* amorphous C85Si10H5 at 2.803 g/cm³: r²SCAN+rVV10 (remark: a learned potential made the glass) hydrostatic pressure 4.3 GPa
* CoBe$_{5}$ (space group F$\bar{4}$3m): r²SCAN Co 3d electron count per atom (filled states) 7.9, occupied Co 3d band center relative to the Fermi level -1.29 eV
* LiPr$_{2}$AgO$_{2}$Se$_{2}$ (space group P$\bar{4}$m2): r²SCAN shifted to the HSE06 gap RI (long-wavelength limit) 2.42, optical dielectric constant 5.84, 589 nm refractive index 2.56, Δn (long-wavelength limit) 0.057, optical anisotropy Δn (589 nm) 0.078, V$_{d}$ 12
* Cu$_{2}$SiSe$_{2}$S (space group Cmc2$_{1}$): r²SCAN ω$_{LO}$,max 464 cm⁻¹
* BaY$_{2}$PtO$_{5}$ (space group P4/mbm): r²SCAN calculated lowest direct bandgap including spin-orbit interaction 3.00 eV
* Ru$_{7}$Ni (space group P2/m), lattice fixed to that of Fe$_{7}$Ni: HSE calculated bandgap energy 0.0 eV
* Sc$_{4}$CoRh$_{2}$ (space group R$\bar{3}$m): r²SCAN + spin-orbit coupling orbital moment per Rh atom (M ∥ a) 0.003 Bohr magnetons, m$_{L}$(Rh) with the spin axis along [0.50 1 0.26] 0.003 Bohr magnetons
* C$_{8}$H$_{12}$N$_{2}$O$_{8}$Zn (space group P2$_{1}$/c): r²SCAN+rVV10 elastic stiffness constant C$_{44}$ 4.3 GPa, elastic stiffness constant C$_{55}$ 8.5 GPa, elastic stiffness constant C$_{66}$ 11.1 GPa, elastic stiffness constant C$_{15}$ -11.8 GPa, elastic stiffness constant C$_{25}$ -3.9 GPa, elastic stiffness constant C$_{35}$ -4.4 GPa
* Sc5Ru4Cu (space group P4/mmm): r²SCAN imaginary part of the interband dielectric function at 0.5 eV 51, imaginary part of the interband dielectric function at 0.75 eV 33, imaginary part of the interband dielectric function at 1 eV 22, imaginary part of the interband dielectric function at 1.25 eV 12, imaginary part of the interband dielectric function at 1.5 eV 8.4, imaginary part of the interband dielectric function at 2 eV 11
* K2BaTa2O7 (space group I4/mmm), at 8 GPa: r²SCAN+SOC atomic volume 14 Å³ per atom
* Zr$_{3}$Co$_{2}$Ag (space group P4/mmm): HSE12s calculated bandgap energy 0.0 eV
* IrNi$_{2}$MgB (space group P4/mmm): PET-OMat-S (machine-learned potential) minimum optical phonon frequency ω$_{min}$ at the Γ point (imaginary modes negative) 95.46 cm⁻¹